Computed values

Ni2Ga3 [P-3m1]; r²SCAN; energy above hull (E_hull): 0.0 meV atom⁻¹; cohesive energy per atom: 3.99 eV per atom; DOS at EF: 0.26 per eV per atom; bare Sommerfeld coefficient: 3.05 mJ/(mol K²); ρ: 7.98 g/cm³